DFT results

orthorhombic BFCl₂ (Cmcm) (at 6 GPa) was studied in PET-OMat-S+D3(BJ) (machine-learned potential), where its wavenumber of the lowest-lying optical phonon at the Brillouin zone centre (negative if imaginary) equals 73.91 cm-1.

Ca6GeO8 (Fm-3m) was studied in r2SCAN, where its wavenumber of the lowest-lying optical phonon at the Brillouin zone centre (negative if imaginary) equals 137.7 cm-1, its average κL at 300 K equals 9.848 W m⁻¹ K⁻¹ and its mean κ_lat of the monoisotopic crystal at T = 300 K equals 9.960 W m⁻¹ K⁻¹.

Within SevenNet-0 (machine-learned potential), monoclinic In₄SbP₃ (Cm) is found to have a wavenumber of the lowest-lying optical phonon at the Brillouin zone centre (negative if imaginary) of 46.53 cm-1.

Within PBEsol, orthorhombic strontium tin oxide (Cmcm) (-1.6% uniaxial strain along [100]) is found to have a wavenumber of the lowest-lying optical phonon at the Brillouin zone centre (negative if imaginary) of 89.85 cm-1, an orientationally averaged electronic relative permittivity εr,∞ of 4.329 and a directionally averaged long-wavelength refractive index of 2.081.

Within PBEsol, L12 HfPt₃ (-2.25% biaxial strain in the (001) plane, other dimensions held) is found to have a wavenumber of the lowest-lying optical phonon at the Brillouin zone centre (negative if imaginary) of 125.3 cm-1.

Within PBEsol, orthorhombic Ni₂Fe₃ (Immm) is found to have a wavenumber of the lowest-lying optical phonon at the Brillouin zone centre (negative if imaginary) of 119.0 cm-1.

Within PET-OMat-S (machine-learned potential), rhombohedral Be₂Hg₅Te₇ (R3m) is found to have a wavenumber of the lowest-lying optical phonon at the Brillouin zone centre (negative if imaginary) of 15.58 cm-1.

Within HSE06+D3, monoclinic KH₂I (P2₁/m) is found to have a wavenumber of the lowest-lying optical phonon at the Brillouin zone centre (negative if imaginary) of -177.4 cm-1.

Within r2SCAN+D4, Ga2Al2PAs3 (Fmm2) (-1.5% biaxial strain in the (001) plane) is found to have a wavenumber of the lowest-lying optical phonon at the Brillouin zone centre (negative if imaginary) of 94.54 cm-1, an orientationally averaged electronic relative permittivity εr,∞ of 9.196 and a directionally averaged long-wavelength refractive index of 3.033.

cubic LiTaIrAl (F4̄3m) (+1.5% biaxial strain in the (001) plane) was studied in r2SCAN, where its wavenumber of the lowest-lying optical phonon at the Brillouin zone centre (negative if imaginary) equals 162.8 cm-1, its orientationally averaged electronic relative permittivity εr,∞ equals 18.69 and its directionally averaged long-wavelength refractive index equals 4.323.

Within r2SCAN, orthorhombic BaSeI (Immm) (on the lattice of BaTeI) is found to have a wavenumber of the lowest-lying optical phonon at the Brillouin zone centre (negative if imaginary) of 40.06 cm-1.

Within PBEsol, rhombohedral Sc₂SbAsO₆ (R3m) is found to have a wavenumber of the lowest-lying optical phonon at the Brillouin zone centre (negative if imaginary) of 58.62 cm-1, an orientationally averaged electronic relative permittivity εr,∞ of 4.441, a directionally averaged long-wavelength refractive index of 2.107 and a ne − no of -0.127.

Within PBEsol, orthorhombic Cu₂TeS (Cmc2₁) is found to have a wavenumber of the lowest-lying optical phonon at the Brillouin zone centre (negative if imaginary) of 38.43 cm-1.

monoclinic barium aluminum oxide (C2) (-3.6% uniaxial strain along [001]) was studied in r2SCAN, where its wavenumber of the lowest-lying optical phonon at the Brillouin zone centre (negative if imaginary) equals 59.05 cm-1, its orientationally averaged electronic relative permittivity εr,∞ equals 2.866 and its directionally averaged long-wavelength refractive index equals 1.693. Experimentally, unstrained BaAl2O4 (P63) has a refractive index of 1.683 (at 589 nm).

tetragonal Rh₂Fe₃ (I4/mmm) was studied in PBEsol, where its wavenumber of the lowest-lying optical phonon at the Brillouin zone centre (negative if imaginary) equals 127.5 cm-1.

Within WC, orthorhombic lithium metatitanate (Cmmm) is found to have a wavenumber of the lowest-lying optical phonon at the Brillouin zone centre (negative if imaginary) of -126.0 cm-1.

monoclinic InGaAl₂P₂Sb₂ (P2) (+1.2% biaxial strain in the (001) plane) was studied in PBEsol, where its wavenumber of the lowest-lying optical phonon at the Brillouin zone centre (negative if imaginary) equals 52.98 cm-1.

Within r2SCAN, rhombohedral KTlI₂ (R3m) (+4.5% uniaxial strain along [11-20]) is found to have a wavenumber of the lowest-lying optical phonon at the Brillouin zone centre (negative if imaginary) of 37.48 cm-1, an orientationally averaged electronic relative permittivity εr,∞ of 3.639 and a directionally averaged long-wavelength refractive index of 1.908.

Within MACE-MPA-0 (machine-learned potential), orthorhombic CaLaIrCu (Amm2) is found to have a wavenumber of the lowest-lying optical phonon at the Brillouin zone centre (negative if imaginary) of 66.51 cm-1.

monoclinic Ag₂Al₅ (C2/m) was studied in PBEsol, where its wavenumber of the lowest-lying optical phonon at the Brillouin zone centre (negative if imaginary) equals 65.42 cm-1, its λe-ph equals 0.492 and its 300 K electron mean free path equals 11.03 nm.

orthorhombic SrScAlTeSe₃ (Aem2) was studied in PBEsol, where its wavenumber of the lowest-lying optical phonon at the Brillouin zone centre (negative if imaginary) equals 47.73 cm-1, its orientationally averaged electronic relative permittivity εr,∞ equals 6.909 and its directionally averaged long-wavelength refractive index equals 2.629.

tetragonal Cu₂IrHg (P4/mmm) was studied in HSE03, where its wavenumber of the lowest-lying optical phonon at the Brillouin zone centre (negative if imaginary) equals 98.36 cm-1.

Within LDA, rhombohedral AuSn₂ (R3̄m) is found to have a wavenumber of the lowest-lying optical phonon at the Brillouin zone centre (negative if imaginary) of 105.4 cm-1.

tetragonal calcium selenogallate (P4̄2m) was studied in r2SCAN, where its wavenumber of the lowest-lying optical phonon at the Brillouin zone centre (negative if imaginary) equals 64.41 cm-1.